Simulation summary

| Crystal | Symmetry | Theory | Result |
|---|---|---|---|
| PdRhCa$_{2}$N | No. 123 | r²SCAN | field gradient Vzz (Ca) -3.84 ×10²¹ V/m²; field gradient's asymmetry (Ca) 0.54; quadrupole coupling size (Ca) 3.79 MHz; highest NQR line (Ca) 0.788 MHz; field gradient Vzz (Rh) -15.2 ×10²¹ V/m²; field gradient's asymmetry (Rh) 0.00 |
| VGa2Al | I-4m2 | r²SCAN | field gradient Vzz (V) -4.60 ×10²¹ V/m²; field gradient's asymmetry (V) 0.00; quadrupole coupling size (V) 5.79 MHz; highest NQR line (V) 1.24 MHz; field gradient Vzz (Al) -0.96 ×10²¹ V/m²; field gradient's asymmetry (Al) 0.00 |
| InYb$_{2}$Ge$_{2}$ | No. 127 | r²SCAN | field gradient Vzz (In) -8.06 ×10²¹ V/m²; field gradient's asymmetry (In) 0.00; quadrupole coupling size (In) 151 MHz; highest NQR line (In) 25.1 MHz; field gradient Vzz (Ge) -13.7 ×10²¹ V/m²; field gradient's asymmetry (Ge) 0.01 |
| ZnPt$_{2}$Mg$_{8}$ | No. 71 | r²SCAN | field gradient Vzz (Zn) 3.81 ×10²¹ V/m²; field gradient's asymmetry (Zn) 0.58; quadrupole coupling size (Zn) 11.2 MHz; highest NQR line (Zn) 3.19 MHz |
| GaCr$_{3}$ | No. 223 | r²SCAN | field gradient Vzz (Cr) -0.74 ×10²¹ V/m²; field gradient's asymmetry (Cr) 0.38; quadrupole coupling size (Cr) 2.68 MHz; highest NQR line (Cr) 1.37 MHz; field gradient Vzz (Ga) 2.64 ×10²¹ V/m²; field gradient's asymmetry (Ga) 0.00 |
| Sc$_{6}$TeSe$_{3}$S$_{2}$ | No. 12 | r²SCAN | field gradient Vzz (Te) 5.76 ×10²¹ V/m²; field gradient's asymmetry (Te) 0.32; field gradient Vzz (S) -0.73 ×10²¹ V/m²; field gradient's asymmetry (S) 0.72; quadrupole coupling size (S) 1.22 MHz; highest NQR line (S) 0.659 MHz |
| MnNpBr5 | C2/c | r2SCAN+U | field gradient Vzz (Mn) -1.39 ×10²¹ V/m²; field gradient's asymmetry (Mn) 0.52; quadrupole coupling size (Mn) 11.1 MHz; highest NQR line (Mn) 3.19 MHz |
| Rh$_{6}$FeMo | No. 123 | r²SCAN | field gradient Vzz (Mo) 0.13 ×10²¹ V/m²; field gradient's asymmetry (Mo) 0.00; quadrupole coupling size (Mo) 0.072 MHz; highest NQR line (Mo) 0.021 MHz; field gradient Vzz (Fe) 0.88 ×10²¹ V/m²; field gradient's asymmetry (Fe) 0.00 |
| MnLiKI$_{4}$ | No. 82 | r2SCAN+U+rVV10 | field gradient Vzz (K) 0.58 ×10²¹ V/m²; field gradient's asymmetry (K) 0.00; quadrupole coupling size (K) 0.851 MHz; highest NQR line (K) 0.425 MHz; field gradient Vzz (Li) 0.032 ×10²¹ V/m²; field gradient's asymmetry (Li) 0.00 |
| Ru$_{4}$UB$_{4}$ | No. 142 | r²SCAN | field gradient Vzz (Ru) -4.46 ×10²¹ V/m²; field gradient's asymmetry (Ru) 0.89; quadrupole coupling size (Ru) 49.6 MHz; highest NQR line (Ru) 13.4 MHz; field gradient Vzz (B) 0.45 ×10²¹ V/m²; field gradient's asymmetry (B) 0.78 |
| CrY$_{2}$N$_{3}$ | No. 71 | r²SCAN | field gradient Vzz (Y) -1.68 ×10²¹ V/m²; field gradient's asymmetry (Y) 0.16; field gradient Vzz (Cr) 11.4 ×10²¹ V/m²; field gradient's asymmetry (Cr) 0.85; quadrupole coupling size (Cr) 41.5 MHz; highest NQR line (Cr) 23.1 MHz |
| Sr2CoHfO6 | No. 225 | r2SCAN+U | field gradient Vzz (O) 8.85 ×10²¹ V/m²; field gradient's asymmetry (O) 0.16; quadrupole coupling size (O) 5.48 MHz; highest NQR line (O) 1.64 MHz |
| MgLa$_{2}$Te$_{4}$ | No. 122 | r2SCAN+rVV10 | field gradient Vzz (Mg) 1.92 ×10²¹ V/m²; field gradient's asymmetry (Mg) 0.00; quadrupole coupling size (Mg) 9.22 MHz; highest NQR line (Mg) 2.77 MHz; field gradient Vzz (La) 8.18 ×10²¹ V/m²; field gradient's asymmetry (La) 0.58 |
| Ti3Rh2Zn | P4/mmm | r²SCAN | field gradient Vzz (Rh) -4.07 ×10²¹ V/m²; field gradient's asymmetry (Rh) 0.00; field gradient Vzz (Zn) 0.84 ×10²¹ V/m²; field gradient's asymmetry (Zn) 0.00; quadrupole coupling size (Zn) 2.48 MHz; highest NQR line (Zn) 0.745 MHz |
| Be$_{2}$KCsCl$_{6}$ | No. 15 | r2SCAN+rVV10 | field gradient Vzz (Cs) -1.23 ×10²¹ V/m²; field gradient's asymmetry (Cs) 0.57; quadrupole coupling size (Cs) 0.102 MHz; highest NQR line (Cs) 0.021 MHz; field gradient Vzz (K) 0.48 ×10²¹ V/m²; field gradient's asymmetry (K) 0.42 |
| Zn$_{2}$Ag$_{4}$Ba | No. 139 | r²SCAN | field gradient Vzz (Zn) 0.38 ×10²¹ V/m²; field gradient's asymmetry (Zn) 0.00; quadrupole coupling size (Zn) 1.11 MHz; highest NQR line (Zn) 0.332 MHz |
| Li2Pb3CeSe6 | No. 12 | r2SCAN+rVV10 | field gradient Vzz (Li) -0.015 ×10²¹ V/m²; field gradient's asymmetry (Li) 0.51; quadrupole coupling size (Li) 0.015 MHz; highest NQR line (Li) 0.008 MHz |
| C$_{22}$H$_{28}$MgN$_{2}$O$_{10}$ | No. 2 | r2SCAN+rVV10 | field gradient Vzz (N) -8.07 ×10²¹ V/m²; field gradient's asymmetry (N) 0.18; quadrupole coupling size (N) 3.99 MHz; highest NQR line (N) 3.16 MHz; field gradient Vzz (Mg) 1.82 ×10²¹ V/m²; field gradient's asymmetry (Mg) 0.53 |
| RuTa$_{15}$ | No. 221 | r²SCAN | field gradient Vzz (Ru) 0.00 ×10²¹ V/m² |
| Pt2MnSi | Cmcm | r²SCAN | field gradient Vzz (Mn) 2.41 ×10²¹ V/m²; field gradient's asymmetry (Mn) 0.35; quadrupole coupling size (Mn) 19.2 MHz; highest NQR line (Mn) 5.64 MHz; field gradient Vzz (Si) -2.82 ×10²¹ V/m²; field gradient's asymmetry (Si) 0.30 |
| ZnRhNb$_{14}$ | No. 65 | r²SCAN | field gradient Vzz (Rh) 3.51 ×10²¹ V/m²; field gradient's asymmetry (Rh) 0.93; field gradient Vzz (Zn) 4.37 ×10²¹ V/m²; field gradient's asymmetry (Zn) 0.37; quadrupole coupling size (Zn) 12.9 MHz; highest NQR line (Zn) 3.77 MHz |
| Cu$_{2}$Rh$_{3}$Sb | No. 164 | r²SCAN | field gradient Vzz (Cu) 0.30 ×10²¹ V/m²; field gradient's asymmetry (Cu) 0.00; quadrupole coupling size (Cu) 1.61 MHz; highest NQR line (Cu) 0.805 MHz; field gradient Vzz (Sb) 2.42 ×10²¹ V/m²; field gradient's asymmetry (Sb) 0.00 |
| Ag$_{3}$YSe$_{3}$ | No. 148 | r²SCAN | field gradient Vzz (Ag) -3.45 ×10²¹ V/m²; field gradient's asymmetry (Ag) 0.52; field gradient Vzz (Y) 2.32 ×10²¹ V/m²; field gradient's asymmetry (Y) 0.00; field gradient Vzz (Se) 5.91 ×10²¹ V/m²; field gradient's asymmetry (Se) 0.33 |
| HgKBC$_{3}$N$_{3}$Cl | No. 14 | r²SCAN | field gradient Vzz (Cl) 16.1 ×10²¹ V/m²; field gradient's asymmetry (Cl) 0.13; quadrupole coupling size (Cl) 31.8 MHz; highest NQR line (Cl) 16.0 MHz |
| Sn$_{6}$Au$_{4}$Ba | No. 187 | r²SCAN | field gradient Vzz (Ba) -2.14 ×10²¹ V/m²; field gradient's asymmetry (Ba) 0.00; quadrupole coupling size (Ba) 12.2 MHz; highest NQR line (Ba) 6.11 MHz |
| ThKRbBr$_{6}$ | No. 163 | r2SCAN+rVV10 | field gradient Vzz (Rb) 1.63 ×10²¹ V/m²; field gradient's asymmetry (Rb) 0.00; quadrupole coupling size (Rb) 5.25 MHz; highest NQR line (Rb) 2.63 MHz; field gradient Vzz (K) 0.62 ×10²¹ V/m²; field gradient's asymmetry (K) 0.00 |
| PaMnTlSe$_{4}$ | No. 11 | r2SCAN+rVV10 | field gradient Vzz (Tl) -8.82 ×10²¹ V/m²; field gradient's asymmetry (Tl) 0.03; field gradient Vzz (Mn) -3.36 ×10²¹ V/m²; field gradient's asymmetry (Mn) 0.17; quadrupole coupling size (Mn) 26.8 MHz; highest NQR line (Mn) 7.99 MHz |
| GaSrCsSe$_{3}$ | No. 63 | r2SCAN+rVV10 | field gradient Vzz (Cs) 3.22 ×10²¹ V/m²; field gradient's asymmetry (Cs) 0.96; quadrupole coupling size (Cs) 0.267 MHz; highest NQR line (Cs) 0.052 MHz; field gradient Vzz (Sr) 3.16 ×10²¹ V/m²; field gradient's asymmetry (Sr) 0.79 |
| PdLaSi$_{2}$ | No. 63 | r²SCAN | field gradient Vzz (La) 3.89 ×10²¹ V/m²; field gradient's asymmetry (La) 0.38; quadrupole coupling size (La) 19.4 MHz; highest NQR line (La) 4.09 MHz; field gradient Vzz (Pd) 2.48 ×10²¹ V/m²; field gradient's asymmetry (Pd) 0.60 |
| CaCrSi2O6 | Pbca | r2SCAN+U | field gradient Vzz (Ca) 2.47 ×10²¹ V/m²; field gradient's asymmetry (Ca) 0.45; quadrupole coupling size (Ca) 2.44 MHz; highest NQR line (Ca) 0.512 MHz; field gradient Vzz (Cr) 3.80 ×10²¹ V/m²; field gradient's asymmetry (Cr) 0.11 |
| SnRu$_{5}$Sc$_{2}$B$_{2}$ | No. 127 | r²SCAN | field gradient Vzz (B) 0.20 ×10²¹ V/m²; field gradient's asymmetry (B) 0.59; quadrupole coupling size (B) 0.196 MHz; highest NQR line (B) 0.104 MHz |
| InPdTi$_{4}$ | No. 123 | r²SCAN | field gradient Vzz (Pd) -10.5 ×10²¹ V/m²; field gradient's asymmetry (Pd) 0.00; quadrupole coupling size (Pd) 167 MHz; highest NQR line (Pd) 50.1 MHz; field gradient Vzz (In) -4.00 ×10²¹ V/m²; field gradient's asymmetry (In) 0.00 |